First-principles data

Formula  Space group  Theory  Average plasma frequency ωp [eV]
Ta2Be  I4/mcm, No. 140  r²SCAN, from the Fermi surface  4.19